Simulation summary

With r2SCAN+U, we obtain for Fe2O3 [C2/m] a magnetic moment per formula unit of 2.5 μB. With r2SCAN+rVV10, we obtain for Mo2Cu2Te5 [P1, No. 1] a magnetic moment per formula unit of 0.00 μB. Calculations on RbCaF3 [I4/mcm] with HSE yield a magnetic moment per formula unit of 0.00 μB. Calculations on cubic perovskite CeBaO3 with HSE yield a magnetic moment per formula unit of 0.00 μB.